compound & symmetry & theory & result \\
\hline
double perovskite MoCoBa2O6 & - & MACE-MPA-0 (machine-learned potential) & unit cell volume 560.5 Å³; number of atoms in the cell 40 \\
WLiO3 & Cc & r²SCAN+U & unit cell volume 206.4 Å³; number of atoms in the cell 20 \\
V4TaHf & R-3m & DFT-PBE & cell volume (hexagonal axes, 36 atoms) 569.2 Å³ \\
K2MgC2O6 & R-3m & DFT-r2SCAN & unit cell volume (hexagonal axes) 394.0 Å³; number of atoms in the cell 33; volume per atom 11.94 Å³ \\